First-principles data

| crystal | space group | method | result |
|---|---|---|---|
| Sc2MnCo3 | P63/mmc, No. 194 | r2SCAN meta-GGA | average QTAIM atomic volume of Sc 11.0 Å3; average QTAIM atomic volume of Mn 15.2 Å3; average QTAIM atomic volume of Co 16.3 Å3 |
| Cr2Ti3V(PO4)6 | P1, No. 1 | r²SCAN+U | average QTAIM atomic volume of Cr 12.0 Å3; average QTAIM atomic volume of Ti 7.2 Å3; average QTAIM atomic volume of V 7.9 Å3; average QTAIM atomic volume of P 2.8 Å3; average QTAIM atomic volume of O 15.4 Å3 |
| ordered Ta2.5Nb0.5W2 | P4/mmm, No. 123 | r2SCAN meta-GGA | average QTAIM atomic volume of Ta 15.4 Å3; average QTAIM atomic volume of Nb 17.0 Å3; average QTAIM atomic volume of W 19.1 Å3 |
| beta′-Gd2Mo3O12 | - | r2SCAN meta-GGA | average QTAIM atomic volume of Gd 14.8 Å3; average QTAIM atomic volume of Mo 11.4 Å3; average QTAIM atomic volume of O 17.7 Å3 |
| Y2MgCo9 | R3m, No. 160 | r2SCAN meta-GGA | average QTAIM atomic volume of Y 14.3 Å3; average QTAIM atomic volume of Mg 5.9 Å3; average QTAIM atomic volume of Co 15.0 Å3 |
| Rb2WS4 | Pnma, No. 62 | r²SCAN+rVV10 | average QTAIM atomic volume of Rb 27.6 Å3; average QTAIM atomic volume of W 15.2 Å3; average QTAIM atomic volume of S 34.5 Å3 |
| Ti4CuAlN2 | P-6m2 | r2SCAN meta-GGA | average QTAIM atomic volume of Ti 9.9 Å3; average QTAIM atomic volume of Cu 19.1 Å3; average QTAIM atomic volume of Al 20.7 Å3; average QTAIM atomic volume of N 11.1 Å3 |
| CsGa7 | R-3m, No. 166 | r2SCAN meta-GGA | average QTAIM atomic volume of Cs 35.3 Å3; average QTAIM atomic volume of Ga 21.3 Å3 |
| La2Ni3RhGe4 | P-4m2, No. 115 | r2SCAN meta-GGA | average QTAIM atomic volume of La 20.4 Å3; average QTAIM atomic volume of Ni 14.6 Å3; average QTAIM atomic volume of Rh 19.3 Å3; average QTAIM atomic volume of Ge 17.5 Å3 |
| Ni2Ir | C2/m | r2SCAN meta-GGA | average QTAIM atomic volume of Ni 10.2 Å3; average QTAIM atomic volume of Ir 15.6 Å3 |
| Cu5ZnAl4 | P4/mmm, No. 123 | r2SCAN meta-GGA | average QTAIM atomic volume of Cu 16.9 Å3; average QTAIM atomic volume of Zn 12.3 Å3; average QTAIM atomic volume of Al 7.7 Å3 |
| C10H22CoN4O16P4 | P-1, No. 2 | r²SCAN+U+rVV10 | average QTAIM atomic volume of N 12.4 Å3; average QTAIM atomic volume of H 3.4 Å3; average QTAIM atomic volume of Co 9.2 Å3; average QTAIM atomic volume of C 9.0 Å3; average QTAIM atomic volume of P 3.5 Å3; average QTAIM atomic volume of O 16.6 Å3 |
| Cu3SbSe3 | Pnma | r2SCAN meta-GGA | average QTAIM atomic volume of Cu 14.2 Å3; average QTAIM atomic volume of Sb 25.6 Å3; average QTAIM atomic volume of Se 25.6 Å3 |
| TiRh5Si | P4/mmm, No. 123 | r2SCAN meta-GGA | average QTAIM atomic volume of Ti 9.0 Å3; average QTAIM atomic volume of Rh 16.3 Å3; average QTAIM atomic volume of Si 9.1 Å3 |
| CoNi2Pd | R3m, No. 160 | r2SCAN meta-GGA | average QTAIM atomic volume of Co 10.9 Å3; average QTAIM atomic volume of Ni 11.2 Å3; average QTAIM atomic volume of Pd 14.1 Å3 |
| PbMgZnF6 | P-31c, No. 163 | r2SCAN meta-GGA | average QTAIM atomic volume of Pb 22.2 Å3; average QTAIM atomic volume of Mg 4.5 Å3; average QTAIM atomic volume of Zn 8.6 Å3; average QTAIM atomic volume of F 15.3 Å3 |
| Ni(BF4)2 | C2/c, No. 15 | r²SCAN+U+rVV10 | average QTAIM atomic volume of Ni 9.3 Å3; average QTAIM atomic volume of B 1.0 Å3; average QTAIM atomic volume of F 14.1 Å3 |
| Ho2Zn17 | P63/mmc, No. 194 | r2SCAN meta-GGA | average QTAIM atomic volume of Ho 17.2 Å3; average QTAIM atomic volume of Zn 15.1 Å3 |
| Tm4Ni13C4 | Cmmm | r2SCAN meta-GGA | average QTAIM atomic volume of Tm 14.1 Å3; average QTAIM atomic volume of Ni 12.8 Å3; average QTAIM atomic volume of C 9.2 Å3 |
| Ca3Pd5In6 | Pmmn | r2SCAN meta-GGA | average QTAIM atomic volume of Ca 14.4 Å3; average QTAIM atomic volume of Pd 24.4 Å3; average QTAIM atomic volume of In 22.6 Å3 |
| MgNbNi4 | F-43m, No. 216 | r2SCAN meta-GGA | average QTAIM atomic volume of Mg 5.2 Å3; average QTAIM atomic volume of Nb 15.5 Å3; average QTAIM atomic volume of Ni 13.7 Å3 |
| U2Nb3Ge4 | Pnma | r2SCAN meta-GGA | average QTAIM atomic volume of U 21.4 Å3; average QTAIM atomic volume of Nb 16.3 Å3; average QTAIM atomic volume of Ge 20.1 Å3 |
| La8Ru2Zn | C2/m, No. 12 | r2SCAN meta-GGA | average QTAIM atomic volume of La 35.9 Å3; average QTAIM atomic volume of Ru 28.6 Å3; average QTAIM atomic volume of Zn 24.9 Å3 |
| Ba7Ti2Ta4O21 | R-3m, No. 166 | r2SCAN meta-GGA | average QTAIM atomic volume of Ba 21.4 Å3; average QTAIM atomic volume of Ti 7.3 Å3; average QTAIM atomic volume of Ta 9.3 Å3; average QTAIM atomic volume of O 13.1 Å3 |